Calculated properties

Compound	Space group	Theory	Result
In4Te3	R-3m	vdW-DF3-opt1	unit cell volume (hexagonal axes, 21 atoms) 635.9 Å³; volume per atom 30.28 Å³
rubidium cobalt telluride Rb2CoTe2	Ibam, orthorhombic	r²SCAN+rVV10	cell volume V 743.4 Å³; number of atoms in the cell 20; volume per atom 37.17 Å³
sodium lutetium silver antimonide NaLuAg8Sb4	C2/m, monoclinic	DFT (PBE)	unit cell volume 614.4 Å³; number of atoms in the cell 28
yttrium iridium germanide YIrGe	Pnma, orthorhombic	r²SCAN+rVV10	volume of the unit cell (Z = 4) 221.8 Å³
MgPd2Zn3	C2/m	r2SCAN meta-GGA	cell volume V 351.8 Å³; number of atoms in the cell 24
Hg4Se3Te	P3m1, trigonal	Stillinger-Weber (force field)	volume of the unit cell 235.7 Å³; number of formula units Z 1; volume per atom 29.46 Å³
MgBa2AsSb	Cmc2_1, orthorhombic	DFT (PBEsol)	conventional cell volume 680.4 Å³; number of atoms in the cell 20
bismuth scandium telluride BiSc3Te2	R-3m, rhombohedral	r²SCAN+rVV10	unit-cell volume (hexagonal axes, 18 atoms) 466.0 Å³
Mn2PCl	P4mm	DFT-LDA	unit-cell volume 66.01 Å³; number of formula units Z 1
cesium rubidium tantalum telluride CsRb2TaTe5	Cm, monoclinic	r²SCAN+rVV10	volume of the unit cell (18 atoms) 743.9 Å³; volume per atom 41.33 Å³
intermetallic TaMo2W3	P4/mmm, tetragonal	SCAN	unit cell volume (Z = 1) 94.77 Å³
cesium potassium phosphide CsK2P	Fm-3m, cubic	BEEF-vdW	cell volume V (Z = 4) 580.5 Å³
CaBi2O4	Cmcm	CHGNet 0.3.0 (machine-learned potential)	volume of the conventional unit cell (28 atoms) 445.5 Å³
hafnium tungsten oxide HfWO5	C2, monoclinic	PET-OMat-S+D3(BJ) (machine-learned potential)	cell volume V 346.2 Å³; number of atoms in the cell 28; volume per atom 12.37 Å³
intermetallic AcMgPb	I4/mmm, tetragonal	r2SCAN meta-GGA	unit cell volume 386.5 Å³; number of atoms in the cell 12
BaWAs3	C2/m	HSE06 hybrid DFT	volume of the unit cell (Z = 4) 573.8 Å³
chalcopyrite AlCuSe2	-	SevenNet-l3i5 (machine-learned potential)	volume of the conventional unit cell (Z = 4) 355.1 Å³
Pb4SSe2Te	P2/m	DFT (PBEsol)	conventional cell volume 232.2 Å³; number of formula units Z 1
CuAu-ordered InGaSb2	P-4m2	LAK	unit cell volume (4 atoms) 136.5 Å³
cubic WNa2O4	-	DFT-LDA	unit cell volume 719.1 Å³; number of atoms in the cell 56
iron titanium oxide Fe9Ti3O16	C2, monoclinic	r²SCAN+U	cell volume (Z = 4) 1235 Å³; volume per atom 11.03 Å³
manganese zirconium titanium oxide Mn2ZrTiO6	R3, rhombohedral	rigid-ion Morse (force field)	unit cell volume (hexagonal axes, 30 atoms) 357.8 Å³; volume per atom 11.93 Å³
L10 FePd	P4/mmm	DFT (PBEsol)	unit cell volume (2 atoms) 26.34 Å³
PtNiTe2	P-3m1	PET-OMat-S (machine-learned potential)	conventional cell volume (4 atoms) 81.45 Å³